Calculated properties

HSE06 + spin-orbit coupling run on junction between Al0.6875Ga0.3125P and AlP on a (001) GaAs0.4375P0.5625 substrate finished: CBM of AlP relative to Al0.6875Ga0.3125P = -0.158 eV, VBM of Al0.6875Ga0.3125P relative to AlP = 0.191 eV, computed bandgap of Al0.6875Ga0.3125P = 2.089 eV, computed bandgap of AlP = 2.122 eV
r2SCAN+rVV10 shifted to the HSE06 gap run on C7H9NO2S (P1) finished: direct absorption edge (α = 1 μm⁻¹) = 5.11 eV, computed energy difference ΔE (absorption onset minus band gap) = 0.01 eV, direct absorption edge (α = 10 μm⁻¹) = 5.19 eV, α_dir(589 nm) = 0.00 per μm, ideal solar cell efficiency η (thickness L = 0.5 μm, direct absorption) = 0.0 %
r2SCAN run on Hf4CN (Imma) finished: computed E_g = 0.00 eV
HSE06+D3 run on Hf2PtSe3Te3 (Cm), free-standing 2D crystal, 2-layer-thick film finished: energy of cleavage = 0.28 J m⁻²
r2SCAN run on AgBO2 (C2/m) finished: hole effective mass at 6° from the c* axis = 1.3 m0, m_h at 6° to [100] = 3.7 m0, hole effective mass along [010] = 4.0 m0
r2SCAN run on Nb5Pt (Cmmm) finished: unscreened Drude plasma energy = 4.40 eV, minimum Drude plasma frequency over polarization directions = 4.07 eV, lowest bulk plasmon energy = 14.19 eV, Q_LSP (−ε′/ε″) at 633 nm = 0.36, solar absorptance α_s (opaque) = 31 %, visible light transmittance of a 10 nm film = 14 %
r2SCAN run on MgCu5In7 (Imm2) finished: average Bader charge of Mg = 1.54 e, average Bader charge of Cu = -0.30 e, average Bader charge of In = -0.01 e
r2SCAN run on Zn2AlCr3S8 (R-3m) finished: elastic stiffness constant C11 = 167 GPa, elastic stiffness constant C12 = 64.2 GPa, elastic stiffness constant C13 = 55.0 GPa, elastic stiffness constant C33 = 176 GPa, elastic stiffness constant C44 = 43.9 GPa, elastic stiffness constant C14 = 11.3 GPa
r2SCAN run on Nb6MoMn (I4/mmm), (1 0 0) face, outermost layer Nb6MoMn, subsurface Nb6MoMn finished: half the trace of the surface stress tensor (tensile positive) = 2.6 N/m
MACE-MPA-0 (machine-learned potential) run on YLu (P-6m2), superlattice, 1/1 stacking finished: cell volume per atom = 30.6 Å³/atom
r2SCAN + spin-orbit coupling run on Cs3TbF6 (Fm-3m), hole-type charge carriers finished: thermopower at 600 K for a doping level of 1e+18 cm⁻³ = 814 μV K⁻¹, thermopower at 600 K for a doping level of 1e+19 cm⁻³ = 615 μV K⁻¹, thermopower at 600 K for a doping level of 1e+20 cm⁻³ = 417 μV K⁻¹, thermopower at 600 K for a doping level of 1e+21 cm⁻³ = 223 μV K⁻¹
Boltzmann equation in the hybrid HSE06 run on LuWO4 (P2/c), temperature: 300 (remark: without scattering by spins, k-mesh untested) finished: HSE06-BTE ⟨κ_l⟩ at 300 K = 5.71 W/(m K), min. principal κ_L (300 K, BTE, HSE06) = 3.69 W/(m K), ratio of κ_L along the most conductive direction to that along the least conductive at 300 K (Boltzmann transport, HSE06) = 1.89
r2SCAN run on CsScS2 (R3m), neutral point defect V_S (site 2 of 2), 28-atom simulation cell (remark: doubtful: the moment doesn't fit the electron count, so bands are partly filled on this k-mesh) finished: net spin magnetisation per cell = 1.107 μB, largest local magnetic moment (spin contribution) = 0.083 μB
HSE06 run on LuCrRh6 (P4/mmm) finished: bulk modulus = 231 GPa
r2SCAN+U run on BaCuPdF6 (C2) finished: energy above hull (E_hull) = 53 meV per atom, ρ = 4.73 g/cm³
WC run on LaAg7O12 (Im-3) finished: near-Fermi-level density of states (DOS, window half-width ≈ 0.4 eV) = 0.359 states/eV per atom